Simulation summary

## Ta2Nb4Au3C3 (space group C2/c)
r²SCAN results
volume: 14.9 Å3/atom